First-principles data

formula; symmetry; method; remark; result
hexagonal sodium nickel oxide NaNi4O8; P6_3/mmc, hexagonal; r²SCAN+U; -; unit-cell volume (26 atoms) 308.6 Å³
Y5AsSb4; I4/mmm; SevenNet-0 (machine-learned potential); -; "unit cell volume 580.9 Å³; number of atoms in the cell 20; volume per atom 29.05 Å³"
monoclinic B4AsP3; Cm, monoclinic; HSE06 hybrid DFT; -; "cell volume 192.8 Å³; number of formula units Z 2"
tetragonal MgPb4Se4S; I4, tetragonal; PET-MAD-S 1.6 (machine-learned potential); -; unit cell volume (20 atoms) 551.2 Å³
orthorhombic Ge3Si5; Cmm2, orthorhombic; SCAN; -; "conventional cell volume 335.5 Å³; number of atoms in the cell 16; volume per atom 20.97 Å³"
tetragonal thallium indium fluoride TlInF4; P4/mmm, tetragonal; r2SCAN meta-GGA; -; "unit cell volume (Z = 1) 113.8 Å³; volume per atom 18.96 Å³"
Bi2FeAlO6; R3; DFT (PBE); -; unit-cell volume (hexagonal axes, 30 atoms) 368.1 Å³
Gd3Rh2IrSn3; P-62m; r2SCAN meta-GGA; -; conventional cell volume (Z = 1) 193.0 Å³
cubic bismuth telluride BiTe; F-43m, cubic; PET-OMAD-S (machine-learned potential); -; unit cell volume (Z = 4) 371.6 Å³
hexagonal thallium gallium oxide TlGaO3; P6_3/mmc, hexagonal; r2SCAN meta-GGA; -; unit cell volume (10 atoms) 122.7 Å³
orthorhombic Y-Fe-Ga compound Y2Fe2Ga; Immm, orthorhombic; SevenNet-0 (machine-learned potential); doubtful: it relaxed to a cell whose proportions differ from the given one's by over 8%; "unit-cell volume (Z = 2) 185.8 Å³; volume per atom 18.58 Å³"
trigonal vanadium molybdenum arsenide VMoAs2; P-3m1, trigonal; r2SCAN meta-GGA; -; "unit-cell volume (4 atoms) 62.23 Å³; volume per atom 15.56 Å³"